## hexagonal PbCoSiO$_4$ in P6$_3$, temperature: 300
Boltzmann equation in the hybrid HSE06 results
HSE06 mean relative line width of the phonon modes at 300 K from the Peierls-Boltzmann equation: 4.65 %
HSE06 BTE fraction of phonon thermal conductivity arising from intermode tunneling at 300 K: 40.87 %